Calculated properties

formula & space group & theory & remark & result \\
\hline
trigonal Ga₃AlPSb₃ & P3m1 & SevenNet-l3i5 (machine-learned potential) & - & cell volume V 214.3 Å³; number of atoms in the cell 8 \\
SrSnSe3 & P21/c & r2SCAN+rVV10 & - & cell volume V (Z = 4) 564.6 Å³ \\
Ge3STe2 & Cm & BEEF-vdW & - & cell volume V 334.0 Å³; number of atoms in the cell 12 \\
tetragonal Ti₂CO & I4₁/amd & DFT-r2SCAN & - & cell volume V 159.5 Å³; number of formula units Z 4 \\
HfVS2Se2 & P2/m & r2SCAN+D3(BJ) & - & cell volume V (Z = 1) 128.2 Å³ \\
FeW3 & Fm-3m & DFT-PBEsol & - & cell volume V (16 atoms) 233.4 Å³; volume per atom 14.59 Å³ \\
orthorhombic BaSb₂Te₄ & Cmcm & r2SCAN+rVV10 & - & cell volume V 988.4 Å³; number of atoms in the cell 28 \\
Sn5Si3 & Cm & PET-OMat-S (machine-learned potential) & - & cell volume V (16 atoms) 481.2 Å³; volume per atom 30.07 Å³ \\
monoclinic HgTeS₃ & Cc & DFT-r2SCAN & - & cell volume V (Z = 4) 569.6 Å³ \\
tetragonal Fe₄Ni₃ & I4/mmm & EAM (force field) & doubtful: it relaxed to a cell whose proportions differ from the given one's by over 8% & cell volume V (14 atoms) 150.3 Å³ \\
beta-H₂NiO₂ & - & LDA+U & - & cell volume V (Z = 1) 35.58 Å³ \\
orthorhombic Rb₂CuTaSe₄ & Fddd & DFT-PBEsol & - & cell volume V (64 atoms) 1926 Å³; volume per atom 30.09 Å³ \\
trigonal NdPa₂O₆ & P3̄m1 & DFT-r2SCAN & - & cell volume V (Z = 1) 124.0 Å³; volume per atom 13.78 Å³ \\
ZnAlAsS & Pca21 & DFT-r2SCAN & - & cell volume V (16 atoms) 338.9 Å³ \\
BiBeCl5 & Pbcm & r2SCAN+rVV10 & - & cell volume V (Z = 4) 763.8 Å³; volume per atom 27.28 Å³ \\
triclinic Cd₄Hg₂S₄TeSe & P1 & DFT-r2SCAN & - & cell volume V (12 atoms) 331.4 Å³; volume per atom 27.62 Å³ \\
orthorhombic GeSiC₂ & Pmm2 & rev-vdW-DF2 & - & cell volume V 117.8 Å³; number of atoms in the cell 8; volume per atom 14.73 Å³ \\
orthorhombic Pb₃VN₃ & Cmcm & DFT-PBEsol & - & cell volume V (28 atoms) 515.5 Å³ \\
Sr2Ni2InSn5 & Amm2 & DFT-r2SCAN & - & cell volume V (Z = 2) 489.7 Å³ \\
orthorhombic SrCo₂Nb₂O₉ & Cmc2₁ & PBE+U & - & cell volume V (56 atoms) 738.6 Å³ \\
L12 AlCu₃ & - & DFT-PBE & - & cell volume V 50.28 Å³; number of formula units Z 1 \\
antifluorite Mg₂Ge & Fm3̄m & PET-OMAD-S (machine-learned potential) & - & cell volume V 257.1 Å³; number of formula units Z 4 \\
cubic NaIn₅Se₄S₄ & F4̄3m & r2SCAN+rVV10 & - & cell volume V (Z = 4) 1410 Å³ \\
tetragonal TiTe₂ & P4₂/mnm & DFT-r2SCAN & - & cell volume V (6 atoms) 172.0 Å³ \\